Calculated properties

compound, space group, case, functional, Sommerfeld coefficient γ [mJ/(mol K²)]
TiV2C2, "Immm, orthorhombic", -, PBEsol+DMFT, 4.980
Co7Au, Fm-3m, -, PBEsol+DMFT, 212.32
CoPt2Pd2, "I4mm, tetragonal", -, PBEsol+DMFT, 75.50
neodymium copper oxide (Nd2CuO4), "I4/mmm, tetragonal", -, PBEsol+DMFT, 3.031
V3Ru2Fe2, -, "film, in (0001) orientation,, around 12 Å in thickness, indices relative to the ordered structure's axes, outermost Fe exchanged for Co", PBEsol+DMFT, 16.114
Ti4GeC2Bi, P-6m2, -, PBEsol+DMFT, 10.872
Hf3NbCN3, "P3m1, trigonal", -, PBEsol+DMFT, 4.680
MoNb2S6, R-3, -, PBEsol+DMFT, 15.543
NbFeNiGa, I-4m2, -, PBEsol+DMFT, 19.644
Nd3FeSn, Pm-3m, -, PBEsol+DMFT, 9.950
(100) ZrMn2P2 surface, "I4/mmm, tetragonal", film 7.6 angstroms in thickness, PBEsol+DMFT, 39.605
cobalt mononitride (CoN), "F-43m, cubic", -, PBEsol+DMFT, 5.170
Mg3Y3RhAgAu, "P-6, hexagonal", -, PBEsol+DMFT, 19.089
Hf2ZrNbS8, "P3m1, trigonal", -, PBEsol+DMFT, 8.04
ZrTiFeAl3, "R3m, rhombohedral", -, PBEsol+DMFT, 28.512
Co2PtNi3Al6, -, "film, in (100) orientation,, t_film ≈ 12 Å, surface ∥ parent {102}_tet", PBEsol+DMFT, 23.27